Calculations on Y3Ga7Al2 (Cmmm) with r²SCAN yield a bulk modulus K of 77 GPa. Calculations on a Hf<sub>Sr</sub> center in orthorhombic perovskite SrHfO<sub>3</sub> (No. 62) (defect formation energy minimized over growth conditions) with r2SCAN with HSE06 band edges yield a formation energy in the +2 charge state with the Fermi level at the valence band maximum of -7.13 eV, a formation energy in the +1 charge state with the Fermi level at the valence band maximum of -1.99 eV, a formation energy in the -1 charge state with the Fermi level at the valence band maximum of 9.06 eV and a formation energy in the -2 charge state with the Fermi level at the valence band maximum of 14.67 eV. With r2SCAN+rVV10, we obtain for BaSrAuP (F-43m) (at 300 K) a κ<sub>L</sub> of 1.2 W m-1 K-1, a κ<sub>lat</sub> without phonon-isotope scattering of 1.2 W m-1 K-1, a polycrystalline lattice thermal conductivity (100 nm grain size) of 0.96 W m-1 K-1, a lattice contribution to the thermal diffusivity of 0.80 mm²/s, a C<sub>V</sub> of 1.44 MJ/(m³ K) and an anharmonic phonon line width in % of frequency (heat-capacity-weighted average) of 3.9. Calculations on monoclinic Ag<sub>2</sub>Al<sub>2</sub>GeS<sub>6</sub> (No. 12) with r²SCAN yield a hull distance of 98 meV/atom, an E<sub>coh</sub> of 3.81 eV/atom and a mass density of 3.98 g/cm3.